Calculated properties

Ge5Se4S (#12); HSE06 with spin–orbit coupling; undoped carriers of each sign (300 K): 1.2e+17 per cm³; undoped carriers of each sign (600 K): 1.8e+18 per cm³; undoped carriers of each sign (900 K): 7.1e+18 per cm³
Ge2AsS2 (#12); HSE06 with spin–orbit coupling; undoped carriers of each sign (300 K): 2e+21 per cm³; undoped carriers of each sign (600 K): 2e+21 per cm³; undoped carriers of each sign (900 K): 2e+21 per cm³
Cd2Ge2AsP3 (#5); r2SCAN with spin–orbit coupling (remark: The undoped crystal's own electrons and holes change the coefficient by 10 μV/K or more up to 10¹⁸ per cm³ at 900 K, and the second set's often at heavier doping and lower temperature too. Those values hang on the gap, and on giving electrons and holes the same relaxation time. r2SCAN usually makes a gap too narrow. HSE06 gives these bands a gap of 1.34 eV); undoped carriers of each sign (600 K): 8.2e+14 per cm³; undoped carriers of each sign (900 K): 4.7e+16 per cm³
orthorhombic Ca2Sn; HSE06 with spin–orbit coupling; undoped carriers of each sign (300 K): 6.1e+15 per cm³; undoped carriers of each sign (600 K): 8.9e+17 per cm³; undoped carriers of each sign (900 K): 6.8e+18 per cm³
Ba3Ir(CN)3 (#176); HSE06 with spin–orbit coupling; undoped carriers of each sign (600 K): 2.5e+15 per cm³; undoped carriers of each sign (900 K): 1.8e+17 per cm³
In2AlAsSe3 (#8); r2SCAN with spin–orbit coupling (remark: The undoped crystal's own electrons and holes change the coefficient by 10 μV/K or more up to 10¹⁸ per cm³ at 900 K, and the second set's often at heavier doping and lower temperature too. Those values hang on the gap, and on giving electrons and holes the same relaxation time. r2SCAN usually makes a gap too narrow. HSE06 gives these bands a gap of 1.36 eV); undoped carriers of each sign (600 K): 4.5e+15 per cm³; undoped carriers of each sign (900 K): 1.7e+17 per cm³
SrAu2GeSe4 (#23); HSE06 with spin–orbit coupling; undoped carriers of each sign (600 K): 6.1e+14 per cm³; undoped carriers of each sign (900 K): 4.5e+16 per cm³
BiAsSe3 (#11); r2SCAN with spin–orbit coupling (remark: The undoped crystal's own electrons and holes change the coefficient by 10 μV/K or more up to 10¹⁹ per cm³ at 600 K and up to 10²⁰ at 900 K, and the second set's often at heavier doping and lower temperature too. Those values hang on the gap, and on giving electrons and holes the same relaxation time. r2SCAN usually makes a gap too narrow. HSE06 gives these bands a gap of 0.67 eV); undoped carriers of each sign (300 K): 3.7e+15 per cm³; undoped carriers of each sign (600 K): 1.1e+18 per cm³; undoped carriers of each sign (900 K): 1.1e+19 per cm³